PbSi3C4 in R3m, on the lattice of GeSi3C4
functional: LDA
electronic DOS in a window of about ±0.2 eV centered on the Fermi energy: 0.286 states/eV per atom

CdTi in P4/nmm, no. 129, (001)-plane biaxial strain: +2%
functional: PBEsol
electronic DOS in a window of about ±0.2 eV centered on the Fermi energy: 0.699 states/eV per atom
mean Fermi velocity ⟨vF⟩: 3.232 10⁵ m/s
ħω_p (directional average): 4.069 eV
ωp (basal plane): 4.160 eV
Drude ħω_p (c-axis component): 3.880 eV
orientation-averaged ρλ product: 14.49 10⁻¹⁶ Ω m²

Pt5La in P6/mmm, no. 191, keeping the LaZn5 lattice
functional: PBEsol
electronic DOS in a window of about ±0.2 eV centered on the Fermi energy: 0.725 states/eV per atom
ħω_p (directional average): 5.205 eV
ωp (basal plane): 4.350 eV
Drude ħω_p (c-axis component): 6.590 eV
orientation-averaged ρλ product: 9.710 10⁻¹⁶ Ω m²
in-plane ρλ product: 13.37 10⁻¹⁶ Ω m²

SnAs in Fm-3m, no. 225, keeping the SnTe lattice
functional: r2SCAN
electronic DOS in a window of about ±0.2 eV centered on the Fermi energy: 0.499 states/eV per atom
mean Fermi velocity ⟨vF⟩: 10.85 10⁵ m/s